Simulation summary

face-centered cubic Pb(111)/hexagonal Ba4Ta2O9(0001) / r2SCAN+rVV10 with HSE06 band edges (remark: this method failed a lab check: a barrier's change between two metals on one substrate) / electron barrier 2.26 eV / hole barrier 3.34 eV
CaMgAu2Ga2 (space group P-3m1) / r²SCAN / states at the Fermi level per eV per atom of its element (Ca 3d) 0.35 / states at the Fermi level per eV per atom of its element (Au 5d) 0.075 / states at the Fermi level per eV per atom of its element (Ga 4s) 0.039 / states at the Fermi level per eV per atom of its element (Ga 4p) 0.59
Ti2CrB2 (space group P4/mbm) / r²SCAN / electrons per atom (filled shells, Ti 3d) 2.8 / band centre from the Fermi level (filled shells, Ti 3d) -2.10 eV / electrons per atom (filled shells, Cr 3d) 5.0 / band centre from the Fermi level (filled shells, Cr 3d) -1.83 eV / electrons per atom (filled shells, B 2p) 2.7 / band centre from the Fermi level (filled shells, B 2p) -3.06 eV
Al4SnSb2Se (space group I-42m), on the lattice of Ga4SnSb2Se / r²SCAN / bulk modulus 56 GPa